{"compound": "PdSb2O6", "space_group": "No. 162", "method": "r2SCAN meta-GGA", "volume per atom [Å³/atom]": 12.3}
{"compound": "KGe3TaO9", "space_group": "No. 188", "method": "r2SCAN meta-GGA", "B/G": 1.82, "longitudinal acoustic velocity [km/s]": 5.19, "shear-wave speed cs [km/s]": 2.93, "vm [km/s]": 3.26, "Debye temperature TD [K]": 389, "minimum lattice thermal conductivity κ_min [W/m·K]": 0.99}
{"compound": "PdRhSrSb2", "space_group": "No. 129", "method": "r2SCAN meta-GGA", "interband contribution to ε2 at 0.5 eV": 62, "interband contribution to ε2 at 0.75 eV": 36, "interband contribution to ε2 at 1 eV": 29, "interband contribution to ε2 at 1.25 eV": 19, "interband contribution to ε2 at 1.5 eV": 13, "interband contribution to ε2 at 2 eV": 5.8}
{"compound": "AsOF", "space_group": "No. 9", "method": "r²SCAN+rVV10", "formation energy from the elements [eV/atom]": -1.75}
{"compound": "Hg2MgTe3", "space_group": "No. 36", "system": "holes", "method": "r²SCAN + spin-orbit coupling", "remark": "The undoped crystal's own electrons and holes change the coefficient by 10 μV/K or more up to 10¹⁸ per cm³ at 600 K and up to 10¹⁹ at 900 K, and the second set's often at heavier doping and lower temperature too. Those values, of which some even have their sign reversed, hang on the gap, and on giving electrons and holes the same relaxation time. r2SCAN usually makes a gap too narrow. HSE06 gives these bands a gap of 0.83 eV", "maximum power factor per unit relaxation time (PF/τ) at 300 K [×10¹⁰ W/(m K² s)]": 4.9, "maximum power factor per unit relaxation time (PF/τ) at 600 K [×10¹⁰ W/(m K² s)]": 14, "maximum power factor per unit relaxation time (PF/τ) at 900 K [×10¹⁰ W/(m K² s)]": 24}
{"compound": "C9H8ClN9O6", "space_group": "No. 2", "method": "r²SCAN+rVV10", "electron effective mass at 15° from [111] [m0]": 3.7, "electron effective mass at 17° from [01−1] [m0]": 6.2, "electron effective mass at 24° from the normal to the bc plane [m0]": 33}
{"compound": "C2Cl6Zn", "space_group": "No. 14", "system": "pressure: 2 GPa", "method": "r²SCAN+D3(BJ)", "CBM effective mass [m0]": 1.15}
{"compound": "Ni3Cu3Al2", "space_group": "P3m1", "method": "r2SCAN meta-GGA", "formation energy from the elements [eV/atom]": -0.05}
{"compound": "BiHgSb", "space_group": "No. 107", "method": "r²SCAN+rVV10", "number of 5d electrons per mercury atom in filled states": 10, "DOS-weighted average of E − EF over occupied Hg 5d states [eV]": -6.96, "number of 6s electrons per bismuth atom in filled states": 1.9, "DOS-weighted average of E − EF over occupied Bi 6s states [eV]": -10.99, "number of 6p electrons per bismuth atom in filled states": 3.1, "DOS-weighted average of E − EF over occupied Bi 6p states [eV]": -2.97}
{"compound": "C4H12O14P2Zn", "space_group": "P-1", "method": "r²SCAN+rVV10", "single-crystal elastic constant C11 [GPa]": 48.7, "single-crystal elastic constant C12 [GPa]": 21.8, "single-crystal elastic constant C13 [GPa]": 21.0, "single-crystal elastic constant C22 [GPa]": 62.3, "single-crystal elastic constant C23 [GPa]": 22.3, "single-crystal elastic constant C33 [GPa]": 40.7}
{"compound": "Al6InN7", "space_group": "No. 160", "system": "uniaxially strained by -0.5% along [0001]", "method": "HSE12s", "computed Eg [eV]": 2.70}
{"compound": "Li2(OH)I", "space_group": "Pnma", "method": "r2SCAN meta-GGA", "hole mass parallel to the c-axis [m0]": 2.3, "mh* along b [m0]": 3.3, "hole effective mass along [100] [m0]": 3.6}
{"compound": "BiBaCsTeO6", "space_group": "No. 216", "method": "r2SCAN meta-GGA", "computed Eg [eV]": 1.99}
{"compound": "CdMgSe2", "space_group": "No. 160", "system": "temp. 300 K", "method": "r²SCAN+rVV10", "cubic force at classical thermal amplitudes (% of harmonic)": 24, "percentage contribution of four-phonon processes to the scattering of heat-carrying phonons": 21, "coherence contribution to lattice thermal conductivity in percent": 1}
{"compound": "RhSr2Ge", "space_group": "No. 160", "method": "r²SCAN+rVV10", "unscreened free-carrier plasma energy ħω_p [eV]": 4.04, "smallest principal Drude plasma energy ħω_p [eV]": 2.13, "lowest plasmon energy [eV]": 10.43, "LSPR quality factor −ε′/ε″ (λ = 633 nm)": 0.48, "solar absorptance αs (opaque) [%]": 43, "visible light transmission (VLT) through a 10 nm film [%]": 49}
{"compound": "AuSn(10-10) [P6_3/mmc]/BaPdS2(110) [Cmcm] interface", "method": "r²SCAN+rVV10", "remark": "this method failed a lab check: work of separation", "work of separation (WoS) [J/m2]": 0.73}